First-principles data

orthorhombic LaYIrGa [Amm2] was studied in PBEsol, where its unit cell volume (8 atoms) equals 187.0 Å³.
Within PBEsol, hexagonal GaAl$_{2}$C [P6$_{3}$/mmc] is found to have a unit cell volume of 106.6 Å³ and a number of atoms in the cell of 8.
Within PBEsol, CaCl4 [P-1] is found to have a unit cell volume of 258.5 Å³ and a number of atoms in the cell of 10.
Within PBEsol, double perovskite Sr$_{2}$NiReO$_{6}$ (remark: doubtful) is found to have a unit cell volume (Z = 2) of 240.6 Å³.
Within PBEsol, 2H delafossite AuAlO$_{2}$ is found to have a unit cell volume (Z = 2) of 88.54 Å³ and a volume per atom of 11.07 Å³.
orthorhombic VS [Pmmn] was studied in r2SCAN+rVV10, where its unit cell volume equals 62.76 Å³ and its number of atoms in the cell equals 4.
tetragonal CdHgOTe [P$\bar{4}$] was studied in PBEsol, where its unit cell volume equals 384.5 Å³ and its number of formula units Z equals 4.
trigonal Al$_{3}$B$_{4}$N [P3m1] was studied in r2SCAN, where its unit cell volume equals 74.24 Å³ and its number of formula units Z equals 1.
Within PBEsol, monoclinic Rb$_{2}$LaBiS$_{4}$ [P2/m] is found to have a unit cell volume of 230.9 Å³ and a number of formula units Z of 1.
orthorhombic Pd$_{2}$InSb [Pmma] was studied in LDA, where its unit cell volume equals 156.8 Å³, its number of formula units Z equals 2 and its volume per atom equals 19.60 Å³.
MgAgAs-type ScAuSn was studied in AM05, where its unit cell volume (Z = 4) equals 264.4 Å³ and its volume per atom equals 22.03 Å³.
monoclinic Hf$_{2}$SnPtS$_{8}$ [C2/m] was studied in MACE-MPA-0 (machine-learned potential), where its unit cell volume (Z = 2) equals 545.2 Å³.
cubic Cs$_{2}$RbAlCl$_{6}$ [Fm$\bar{3}$m] was studied in r2SCAN, where its unit cell volume (Z = 4) equals 1274 Å³ and its volume per atom equals 31.86 Å³.
Within PBE, NiAs-type NiBi is found to have a unit cell volume of 79.05 Å³ and a number of atoms in the cell of 4.
Fe2IrB2 [P4/mbm] was studied in r2SCAN, where its unit cell volume (Z = 2) equals 98.20 Å³.
trigonal Cd$_{2}$AsI [P3m1] was studied in PET-OMat-S (machine-learned potential), where its unit cell volume equals 121.4 Å³ and its number of formula units Z equals 1.
Mg2CoIrSn2 [P-4m2] was studied in PBEsol, where its unit cell volume (Z = 1) equals 111.2 Å³ and its volume per atom equals 18.54 Å³.
AuNi2Sn3 [P63/mmc] was studied in PBEsol, where its unit cell volume equals 220.4 Å³, its number of atoms in the cell equals 12 and its volume per atom equals 18.36 Å³.
trigonal MgZn(OH)$_{4}$ [P$\bar{3}$m1] was studied in rev-vdW-DF2, where its unit cell volume (10 atoms) equals 81.80 Å³.
Within r2SCAN, monoclinic CdZnTe$_{2}$ [Pm] is found to have a unit cell volume (16 atoms) of 508.4 Å³.
Within HSE06, tetragonal Pb$_{2}$CdSnTe$_{4}$ [P4mm] is found to have a unit cell volume of 259.6 Å³ and a number of atoms in the cell of 8.
Within PET-OMAD-S (machine-learned potential), tetragonal GaAl$_{2}$NAs$_{2}$ [I$\bar{4}$m2] is found to have a unit cell volume (12 atoms) of 212.2 Å³ and a volume per atom of 17.69 Å³.
Within rVV10, Ta2SnS6 [P-1] is found to have a unit cell volume of 420.9 Å³ and a number of formula units Z of 2.
Within r2SCAN, orthorhombic FeAs$_{4}$ [C222$_{1}$] is found to have a unit cell volume of 350.6 Å³ and a number of formula units Z of 4.
Within r2SCAN+rVV10, hexagonal ScGaO$_{3}$ [P6$_{3}$cm] is found to have a unit cell volume of 323.7 Å³ and a number of formula units Z of 6.
Within PBEsol, cubic TaRhRuCu [F$\bar{4}$3m] is found to have a unit cell volume of 223.8 Å³, a number of atoms in the cell of 16 and a volume per atom of 13.99 Å³.
Within PBE+D3, ZnBr2 [I41/acd] is found to have a unit cell volume of 2786 Å³, a number of atoms in the cell of 96 and a volume per atom of 29.02 Å³.
Within MACE-MPA-0 (machine-learned potential), WTi3O8 [Immm] is found to have a unit cell volume (24 atoms) of 267.4 Å³ and a volume per atom of 11.14 Å³.
Within r2SCAN, orthorhombic ScIn$_{2}$Ga$_{2}$N$_{5}$ [Imm2] is found to have a unit cell volume of 273.0 Å³, a number of formula units Z of 2 and a volume per atom of 13.65 Å³.
Within AFQMC, cubic MgSiO$_{3}$ perovskite is found to have a unit cell volume (Z = 1) of 42.85 Å³ and a volume per atom of 8.569 Å³.
WMo3S6Se2 [Imm2] was studied in PET-MAD-S 1.6+D3(BJ) (machine-learned potential), where its unit cell volume (24 atoms) equals 445.0 Å³.
monoclinic Ti$_{4}$Co$_{7}$Ni [P2/m] was studied in r2SCAN, where its unit cell volume equals 142.9 Å³ and its number of atoms in the cell equals 12.